Computed values

Ba2ZrF8 [Pnma]
functional: r2SCAN, at 300 K with vibrations
phonon-corrected volume V at 300 K from the r2SCAN meta-GGA: 15.10 Å^3/atom

lithium orthotitanate (Li4TiO4) [Cmcm, #63]
functional: r2SCAN, at 300 K with vibrations
phonon-corrected volume V at 300 K from the r2SCAN meta-GGA: 10.10 Å^3/atom

Er2SiO4Se [Pbcm, #57]
functional: r2SCAN, at 300 K with vibrations
phonon-corrected volume V at 300 K from the r2SCAN meta-GGA: 13.78 Å^3/atom

ZnAlPS [Pmm2, #25]
functional: r2SCAN+rVV10, at 300 K with vibrations
phonon-corrected volume V at 300 K from the r2SCAN meta-GGA: 20.00 Å^3/atom